First-principles data

La₃Pb₂Na₃Se₈ [C222, No. 21] (temperature: 300, doping: 18) was studied in r2SCAN, where its calculated bandgap used in the calculation (negative if the bands overlap) equals 1.96 eV.